Computed values

Calculations on SrLiAs [P63/mmc] with MACE-MPA-0 (machine-learned potential) yield a bulk modulus B of 41 GPa.

Calculations on Hf2ZrPd4Ge2Si2 [Immm] with PET-OMat-S (machine-learned potential) yield a bulk modulus B of 157 GPa.

With r2SCAN, we obtain for Ca2Au2In3Ga [Cm] a bulk modulus B of 66 GPa.

Calculations on Al2Se2S [Cm] with PET-MAD-S 1.6+D3(BJ) (machine-learned potential) yield a bulk modulus B of 45 GPa.

Calculations on TlMnTeO6 [P312] with r2SCAN yield a bulk modulus B of 95 GPa.

With r2SCAN, we obtain for ScHf2ZrOs4 [I4/mmm] a bulk modulus B of 221 GPa.

Calculations on C9H10Br2N2O3 [P-1] with r²SCAN+rVV10 yield a bulk modulus B of 12 GPa.

Calculations on Co2AgCu [P4mm] with PET-OMat-S (machine-learned potential) yield a bulk modulus B of 136 GPa.

With r²SCAN+rVV10, we obtain for CuIn2Se4 [I-4] a bulk modulus B of 39 GPa.

With r²SCAN+rVV10, we obtain for Cs2Sn2O3 [Pnma] a bulk modulus B of 17 GPa.

Calculations on Ta2Nb7 [C2/m] (at 2 GPa) with PBEsol yield a bulk modulus B of 195 GPa.

With r2SCAN, we obtain for NbMoSi4 [P2] a bulk modulus B of 201 GPa.

Calculations on Y3Mg4Ag4 [Immm] with r2SCAN yield a bulk modulus B of 59 GPa.

With r²SCAN+rVV10, we obtain for RuIr4Te6Se4 [C2/m] a bulk modulus B of 107 GPa.

With r²SCAN+rVV10, we obtain for Ga3AlSb4 [I-42m] a bulk modulus B of 56 GPa.

With r2SCAN, we obtain for Y8Ge3PS4 [R-3m] a bulk modulus B of 79 GPa.